Computed values

crystal  symmetry  system  theory  remark  result
tetragonal zircon BiVO4  I4_1/amd, tetragonal  (101) surface plane, outermost layer Bi, subsurface 2 O, from the bulk band edges  r2SCAN meta-GGA  -  surface electron affinity 3.2 eV
copper zinc oxide (Cu2ZnO4)  Fd-3m, cubic  (311) surface plane, outermost layer 2 O (out of 3 O), subsurface O, from the bulk band edges  r2SCAN meta-GGA  -  surface electron affinity 6.0 eV
CoPS  P2_1/c, monoclinic  (010) surface plane, 8.0 Å film  r2SCAN meta-GGA  -  surface electron affinity 5.0 eV
PrHo3S6  P21/m  (100) surface, ending in S over Ho, from the bulk band edges  HSE06 hybrid DFT  4f levels left out  surface electron affinity 3.9 eV
lanthanum yttrium oxide (LaY7O12)  C2/c, monoclinic  (001) surface plane, outermost layer O, subsurface YO, O and LaY, from the bulk band edges  HSE06 hybrid DFT  -  surface electron affinity 0.0 eV
potassium yttrium copper selenide (K2Y4Cu4Se9)  C2/m, monoclinic  (001) surface plane, outermost layer Se, subsurface Y, Se and Cu, from the bulk band edges  HSE06 hybrid DFT  -  surface electron affinity 3.4 eV
C11H10Cl2CuIN2S2  P-1  (010) surface, ending in HCl over H, from the bulk band edges  r2SCAN+rVV10  -  surface electron affinity 3.1 eV
NpO2F2  R-3m, rhombohedral  free-standing 2D crystal, 1 layer  rVV10  -  surface electron affinity 7.1 eV
In2Ga3PSb4  R3m, rhombohedral  (11-20) surface plane, 8.7 Å film  DFT (PBEsol)  -  surface electron affinity 4.0 eV
GaMo4Te4Se4  F-43m, cubic  (311) surface plane, outermost layer TeSe, subsurface Ga, from the bulk band edges  r2SCAN meta-GGA  -  surface electron affinity 4.8 eV
PbIn2S4  Pnma  (101) surface, ending in S over In, from the bulk band edges  HSE06 hybrid DFT  -  surface electron affinity 5.0 eV
lead tin telluride (PbSnTe2)  R3m, rhombohedral  (10-14) surface plane, outermost layer Sn, subsurface Te, from the bulk band edges  r2SCAN+rVV10  -  surface electron affinity 3.8 eV
TlHgAsS3  Cmce, orthorhombic  (111) surface plane, outermost layer S, subsurface TlS, from the bulk band edges  r2SCAN+rVV10  -  surface electron affinity 4.0 eV
potassium aluminum fluoride (K2AlF5)  P4/mmm, tetragonal  (101) surface plane, outermost layer half a plane of KF, subsurface 2 F, from the bulk band edges  r2SCAN meta-GGA  -  surface electron affinity 0.4 eV
GeO  -  S_O center in a sheet, 1 in 16  HSE06 hybrid DFT  doubtful  electron affinity 2.6 eV
hafnium niobium oxide (HfNb3O6)  R-3, rhombohedral  (21-34) surface plane, outermost layer Hf0.5Nb0.5O2 (out of HfNb3O6), subsurface Hf0.5Nb2.5O4 (out of HfNb3O6) and HfNb3O6, from the bulk band edges  HSE06 hybrid DFT  -  surface electron affinity 1.9 eV
ordered AlAs0.5P0.5  P-4m2, tetragonal  (100) surface plane, outermost layer AlAs, subsurface AlP, from the bulk band edges  HSE06 hybrid DFT  -  surface electron affinity 4.1 eV
sodium gallium chromium oxide (NaGaCr2O8)  C2/m, monoclinic  (110) surface plane, outermost layer half a plane of O, subsurface Cr, half a plane of O and 2 O, from the bulk band edges  HSE06 hybrid DFT  -  surface electron affinity 6.7 eV
β-PtO2  -  (100) surface plane, outermost layer O, subsurface Pt, from the bulk band edges  r2SCAN meta-GGA  -  surface electron affinity 6.7 eV
barium magnesium bismuth antimonide (Ba2MgBiSb)  Cmc2_1, orthorhombic  (100) surface plane, outermost layer Ba2MgBiSb, subsurface Ba2MgBiSb, from the bulk band edges  HSE06 hybrid DFT  -  surface electron affinity 2.7 eV
orthorhombic BaF2  Pnma, orthorhombic  (011) surface plane, outermost layer F, subsurface F and Ba, from the bulk band edges  r2SCAN meta-GGA  -  surface electron affinity 0.2 eV
calcium lanthanum silver telluride (CaLaAgTe3)  P2_1/m, monoclinic  (110) surface plane, 7.7 Å film  DFT (PBEsol)  -  surface electron affinity 3.4 eV
C40 CrSi2  P6_222, hexagonal  (10-11) surface plane, outermost layer half a plane of Si, subsurface Si, from the bulk band edges  HSE06 hybrid DFT  -  surface electron affinity 3.3 eV
Al2(CN2)3  R-3c, rhombohedral  (11-20) surface plane, outermost layer CN4, subsurface 2 C, from the bulk band edges  HSE06 hybrid DFT  -  surface electron affinity 4.0 eV